spinel ZnGa2O4 by GLLB-SC -> calculated GLLB-SC band gap 4.71 eV